Calculated properties

potassium hexachloromanganate(IV) [Fm-3m]
functional: r2SCAN+U
total magnetic moment per formula unit: 0.00 μB

neptunyl fluoride [R-3m]
functional: rev-vdW-DF2
remark: other calculations of this phase find no net moment
magnetic moment: 1.0 μB/formula unit